Simulation summary

Within DFT-LDA, matlockite-type BaFCl (P4/nmm, tetragonal) is found to have a cell volume (Z = 2) of 130.4 Å³ and a volume per atom of 21.74 Å³.
Ge3SnC4 (Pm, monoclinic) was studied in DFT (PBEsol), where its cell volume equals 112.0 Å³ and its number of atoms in the cell equals 8.
Within DFT (r2SCAN), Mn3GeN (Pm-3m, cubic) is found to have a conventional cell volume of 64.15 Å³ and a number of formula units Z of 1.
Within HSE12s, SrHg2Al2 (I4/mmm, tetragonal) is found to have a unit cell volume of 236.2 Å³ and a number of formula units Z of 2.
Within r²SCAN0, RbK5As2 (P3m1, trigonal) is found to have a volume of the conventional unit cell (8 atoms) of 301.1 Å³.
VCu8 (I4/mmm, tetragonal) was studied in DFT (r2SCAN) (remark: not the ground state), where its unit cell volume equals 214.5 Å³, its number of atoms in the cell equals 18 and its volume per atom equals 11.92 Å³.
RuIn3 (P4_2/mnm, tetragonal) was studied in vdW-DF3-opt2, where its unit cell volume (Z = 4) equals 360.5 Å³ and its volume per atom equals 22.53 Å³.
K4CdAs2 (R-3m) was studied in PET-MAD-S 1.6 (machine-learned potential), where its unit cell volume (hexagonal axes, 21 atoms) equals 806.4 Å³ and its volume per atom equals 38.40 Å³.
Ce3HfO8 (P4/mmm) was studied in SevenNet-l3i5 (machine-learned potential), where its unit cell volume equals 154.5 Å³ and its number of atoms in the cell equals 12.
CoRh4 (I4/m) was studied in SevenNet-0 (machine-learned potential), where its unit cell volume equals 136.4 Å³ and its number of atoms in the cell equals 10.
Within PET-MAD-S 1.6 (machine-learned potential), LiCuHgPbTe4 (I-4, tetragonal) is found to have a volume of the unit cell of 520.7 Å³ and a number of atoms in the cell of 16.
Within hybrid DFT (HSE06), La2Co2GeSi (P4mm, tetragonal) (remark: doubtful: it relaxed to a cell whose proportions differ from the given one's by over 8%) is found to have a conventional cell volume of 129.5 Å³ and a number of formula units Z of 1.
skutterudite CoSb3 was studied in PET-MAD-S 1.6 (machine-learned potential), where its conventional cell volume (32 atoms) equals 743.8 Å³.
HfTiFe3Sb2 (P1, triclinic) was studied in DFT (PBEsol), where its unit cell volume (Z = 3) equals 319.2 Å³ and its volume per atom equals 15.20 Å³.
MgAl2SnO6 (P-3m1, trigonal) was studied in SCAN+rVV10, where its cell volume V equals 109.5 Å³ and its number of atoms in the cell equals 10.
Al3GaGeO8 (Cm) was studied in SevenNet-l3i5 (machine-learned potential), where its unit-cell volume (Z = 2) equals 274.5 Å³.